First-principles data

Crystal	Space group	Theory	Result
In(OH)3	R-3	revTPSS	unit-cell volume (hexagonal axes) 777.8 Å³; number of formula units Z 12
NaMoCs$_2$F$_6$	No. 225	r2SCAN	unit cell volume 689.4 Å³; number of formula units Z 4